Computed values

Compound	Symmetry	Method	Result
Fr3(B12H12)Br	R-3m	r²SCAN	mean Bader atomic volume of francium 43.1 Å3; mean Bader atomic volume of boron 6.8 Å3; mean Bader atomic volume of hydrogen 11.5 Å3; mean Bader atomic volume of bromine 44.8 Å3
CsRbFe2I8	C2/m	r2SCAN+U+rVV10	mean Bader atomic volume of cesium 41.7 Å3; mean Bader atomic volume of rubidium 33.2 Å3; mean Bader atomic volume of iron 14.0 Å3; mean Bader atomic volume of iodine 54.2 Å3